Simulation summary

r²SCAN predicts that ordered LiAl0.5Ga0.5I4 (No. 5) has a minimum first-shell distance around Li of 2.788 Å and a longest Li–neighbour distance in the first coordination sphere of 2.792 Å.